r2SCAN+rVV10 run on LiHg3 in P6_3/mmc, no. 194 finished: unit-cell volume = 164.3 Å³, number of atoms in the cell = 8
r2SCAN run on Ti2GaB3 in Imm2, no. 44 finished: unit-cell volume = 124.8 Å³, number of formula units Z = 2
PBEsol run on BaCaAu2Sb2 in P-3m1, no. 164 finished: unit-cell volume = 162.1 Å³, number of formula units Z = 1
MACE-MPA-0 (machine-learned potential) run on Ba3Bi2Se7 in I4/mmm finished: unit-cell volume (24 atoms) = 824.6 Å³
PBEsol run on TiV2Mo in F-43m, no. 216 finished: unit-cell volume (16 atoms) = 227.0 Å³, volume per atom = 14.19 Å³
HSE06 run on BiSbV2O8 in P2, no. 3 finished: unit-cell volume = 207.7 Å³, number of atoms in the cell = 12
PBEsol run on NbV3O8 in Pmmm, no. 47 finished: unit-cell volume = 122.8 Å³, number of formula units Z = 1
HSE06 run on KSb in P2_1/c, no. 14 finished: unit-cell volume (16 atoms) = 621.1 Å³
PBE run on Al2NP in R3m, no. 160 finished: unit-cell volume (hexagonal axes, 12 atoms) = 183.4 Å³
r2SCAN+D3(BJ) run on MgIn2Se4 in P-42m, no. 111 finished: unit-cell volume = 196.3 Å³, number of atoms in the cell = 7
LDA run on TaNbN2 in Cm finished: unit-cell volume (24 atoms) = 265.7 Å³, volume per atom = 11.07 Å³
r2SCAN run on TaW2Ni2C3 in I4/mmm, no. 139 finished: unit-cell volume = 171.8 Å³, number of atoms in the cell = 16
PBEsol run on LaPt4CuGa2 in C2/m (remark: doubtful: it relaxed to a cell whose proportions differ from the given one's by over 8%) finished: unit-cell volume (16 atoms) = 272.9 Å³
r2SCANh run on La7Ti8MoSb8O48 in P312, no. 149 finished: unit-cell volume = 945.4 Å³, number of formula units Z = 1
r2SCAN run on MgZnIn in P-6m2, no. 187 finished: unit-cell volume = 61.36 Å³, number of atoms in the cell = 3, volume per atom = 20.45 Å³
r2SCAN+U run on Rb3CeBr6 in P21/c finished: unit-cell volume = 822.8 Å³, number of atoms in the cell = 20, volume per atom = 41.14 Å³
vdW-DF-cx run on MgSnO2 in P4/nmm finished: unit-cell volume (Z = 2) = 139.1 Å³, volume per atom = 17.39 Å³
r2SCAN run on Sc5In2Ga2 in Cmce, no. 64 finished: unit-cell volume = 794.9 Å³, number of formula units Z = 4
r2SCAN run on CuHgInTe2S in P1, no. 1 finished: unit-cell volume (Z = 2) = 344.4 Å³
PBEsol run on Li4UO5 in I4/m finished: unit-cell volume = 197.0 Å³, number of formula units Z = 2, volume per atom = 9.852 Å³
PBEsol run on Ga7AlSb3As5 in Cm, no. 8 finished: unit-cell volume = 797.2 Å³, number of formula units Z = 2
optPBE-vdW run on ZnVGe in P4/nmm, no. 129 finished: unit-cell volume (6 atoms) = 92.91 Å³
OFR2 run on SrPdSn3 in I4mm, no. 107 finished: unit-cell volume (Z = 2) = 257.7 Å³
HSE06 run on Hf3Sn in Pm-3m, no. 221 finished: unit-cell volume = 87.04 Å³, number of formula units Z = 1